compound & symmetry & functional & result \\
\hline
CdAg2SiSe4 & #121 & r²SCAN+rVV10 & unit cell volume (Z = 2) 404.6 Å³ \\
Ta5Si & #10 & DFT-PBEsol & volume of the conventional unit cell (6 atoms) 101.3 Å³ \\
Fe3CaSi2 & #191 & DFT-r2SCAN & unit cell volume 87.54 Å³; number of formula units Z 1 \\
CuAsSe2 & #33 & DFT-r2SCAN & cell volume V 380.2 Å³; number of atoms in the cell 16 \\